{"compound": "YSc4S6", "space_group": "Cmcm", "method": "r²SCAN", "net magnetic moment [μB per formula unit]": 0.00}
{"compound": "Ga2TeSe2", "space_group": "I41md", "method": "PBE", "net magnetic moment [μB per formula unit]": 0.00}
{"compound": "Y2PdPt", "space_group": "Fm-3m", "method": "PBEsol", "net magnetic moment [μB per formula unit]": 0.00}
{"compound": "Li8Zn4GaGe2VS16", "space_group": "P-42m", "method": "r2SCAN+rVV10", "net magnetic moment [μB per formula unit]": 0.00}
{"compound": "Mn6AgZnN2", "space_group": "P4/mmm", "method": "PBE", "remark": "another spin order may be lower", "net magnetic moment [μB per formula unit]": 10.51}
{"compound": "Ta2NiH2", "space_group": "I4cm", "method": "r²SCAN", "net magnetic moment [μB per formula unit]": 0.47}
{"compound": "B3 AlSb", "method": "r2SCAN+rVV10", "net magnetic moment [μB per formula unit]": 0.00}
{"compound": "NaLaMn2O6", "space_group": "Imma", "method": "PBE", "net magnetic moment [μB per formula unit]": 0.00}
{"compound": "Zn2Ru5Te12", "space_group": "Pmn21", "method": "r2SCAN+rVV10", "net magnetic moment [μB per formula unit]": 0.00}
{"compound": "Fe3ZnN", "space_group": "R-3m", "method": "r²SCAN", "remark": "the magnetic order is undecided", "net magnetic moment [μB per formula unit]": 0.00}
{"compound": "Hf3Ti6Fe4As", "space_group": "P63/mmc", "method": "PBE", "remark": "another spin order may be lower", "net magnetic moment [μB per formula unit]": 2.07}
{"compound": "TcPt3", "space_group": "I4/mmm", "method": "r²SCAN", "net magnetic moment [μB per formula unit]": 0.00}
{"compound": "MgMn2ReO6", "space_group": "R3", "method": "PBE+U", "net magnetic moment [μB per formula unit]": 1.0}
{"compound": "orthorhombic GdScO3", "method": "RPBE", "remark": "in its own antiferromagnetic order", "net magnetic moment [μB per formula unit]": 0.00}
{"compound": "MnCoPt6", "space_group": "P4mm", "method": "r²SCAN", "net magnetic moment [μB per formula unit]": 0.00}
{"compound": "Hg3Bi2Sb2", "space_group": "R3m", "method": "r2SCAN+D4", "net magnetic moment [μB per formula unit]": 0.00}
{"compound": "scheelite-type ZrSiO4", "method": "r²SCAN", "net magnetic moment [μB per formula unit]": 0.00}
{"compound": "YGaF6", "space_group": "R-3", "method": "PBE", "net magnetic moment [μB per formula unit]": 0.00}
{"compound": "Ni16ScTi7O32", "space_group": "P-43m", "method": "HSE06", "remark": "the magnetic order is undecided", "net magnetic moment [μB per formula unit]": 1.00}
{"compound": "Fe2PdAl2B2", "space_group": "Cmmm", "method": "HSE06", "remark": "other calculations of this phase find no net moment", "net magnetic moment [μB per formula unit]": 3.81}
{"compound": "chalcopyrite MgGeP2", "method": "HSE06", "net magnetic moment [μB per formula unit]": 0.00}
{"compound": "RbCaCl3", "space_group": "R-3c", "method": "r²SCAN", "net magnetic moment [μB per formula unit]": 0.00}
{"compound": "Mn3PdGe4", "space_group": "R3", "method": "r²SCAN", "remark": "the magnetic order is undecided", "net magnetic moment [μB per formula unit]": 0.00}
{"compound": "Fe2PdAs", "space_group": "I-4", "method": "PBE", "remark": "another spin order may be lower", "net magnetic moment [μB per formula unit]": 4.66}